{"formula": "Al6Ni", "sg": "R-3", "xc": "EAM (force field)", "unit cell volume (hexagonal axes, Z = 3) [Å³]": 312.8, "volume per atom [Å³]": 14.89}
{"formula": "paraguanajuatite (Bi2Se3)", "xc": "r²SCAN", "volume of the unit cell (hexagonal axes) [Å³]": 453.9, "number of atoms in the cell": 15, "volume per atom [Å³]": 30.26}
{"formula": "HfVSe4", "sg": "Pc", "xc": "SevenNet-0 (machine-learned potential)", "unit cell volume (12 atoms) [Å³]": 266.6}
{"formula": "OsSi4Sb4", "sg": "P1", "xc": "r²SCAN", "unit cell volume (9 atoms) [Å³]": 207.0}
{"formula": "Al2ScGeNO", "sg": "R-3m", "xc": "r²SCAN", "unit-cell volume (hexagonal axes, Z = 6) [Å³]": 500.7, "volume per atom [Å³]": 13.91}
{"formula": "Li2KSb", "sg": "R-3m", "xc": "GGA-PBEsol", "unit cell volume (hexagonal axes) [Å³]": 321.9, "number of formula units Z": 3}
{"formula": "Rh2Ra7O11", "sg": "I4/mmm", "xc": "GGA-PBEsol", "unit cell volume (40 atoms) [Å³]": 714.0}
{"formula": "RhAsS", "sg": "Pmn21", "xc": "GGA-PBEsol", "cell volume V (Z = 2) [Å³]": 98.71, "volume per atom [Å³]": 16.45}
{"formula": "Al3AuIr5Zr", "sg": "P4/mmm", "xc": "r²SCAN", "cell volume (Z = 2) [Å³]": 292.2}
{"formula": "MnAgIn2SeS3", "sg": "Cm", "xc": "MACE-MPA-0 (machine-learned potential)", "unit cell volume (Z = 2) [Å³]": 413.1, "volume per atom [Å³]": 25.82}
{"formula": "PdCo2Fe", "sg": "C2/m", "xc": "GGA-PBEsol", "conventional cell volume (8 atoms) [Å³]": 96.12, "volume per atom [Å³]": 12.02}
{"formula": "15R-ZnS", "xc": "GGA-PBEsol", "volume of the unit cell (hexagonal axes, 30 atoms) [Å³]": 577.4, "volume per atom [Å³]": 19.25}
{"formula": "Mo2VZrN4", "sg": "P3m1", "xc": "optPBE-vdW", "unit cell volume [Å³]": 83.13, "number of atoms in the cell": 8}
{"formula": "MnZrGe", "sg": "I4/mmm", "xc": "GGA-PBEsol", "cell volume (Z = 4) [Å³]": 190.5}
{"formula": "Ba2SnS3F2", "sg": "Pnma", "xc": "r²SCAN", "volume of the unit cell (32 atoms) [Å³]": 769.3}
{"formula": "Ga5PdSc", "sg": "P4/mmm", "xc": "GGA-PBEsol", "unit cell volume [Å³]": 118.4, "number of formula units Z": 1, "volume per atom [Å³]": 16.91}